First-principles data

According to SevenNet-l3i5 (machine-learned potential), tetragonal DyIrInGa₄ (space group P4/mmm) has a ΔHf of -0.54 eV per atom.

At the r²SCAN level, Co2GaAl (space group Fm-3m) shows a ΔHf of -0.36 eV per atom.

According to LDA, LiCd2GaSe4 (space group I-42m) (remark: doubtful: it includes the strain energy of another functional's geometry) has a ΔHf of -0.70 eV per atom.

According to LDA, trigonal Pt₂PdFe₃ (space group P3m1) (remark: doubtful: it includes the strain energy of another functional's geometry) has a ΔHf of 0.08 eV per atom.

At the LDA level, orthorhombic ordered Sn₀.₅Ge₀.₅O₂ (space group Cmmm) shows a ΔHf of -1.88 eV per atom.

At the MACE-MPA-0 (machine-learned potential) level, orthorhombic Co₂Pd₃Fe (space group Pmm2) shows a ΔHf of 0.00 eV per atom.

At the r²SCAN+U+rVV10 level, orthorhombic FeOF (space group Pmmn) shows a ΔHf of -2.06 eV per atom.

At the WC level, CaLa2PtO (space group P4/mmm) (remark: doubtful: it includes the strain energy of another functional's geometry) shows a ΔHf of -1.53 eV per atom.

According to r²SCAN, AgPS2 (space group C2/c) has a ΔHf of -0.17 eV per atom.

At the r²SCAN level, rhombohedral YbMo₆S₈ (space group R-3) shows a ΔHf of -1.04 eV per atom.

At the PBEsol level, Sc4LaZn (space group Pmma) shows a ΔHf of 0.01 eV per atom.

According to r²SCAN+rVV10, ThSnTe3 (space group P21/m) has a ΔHf of -0.95 eV per atom.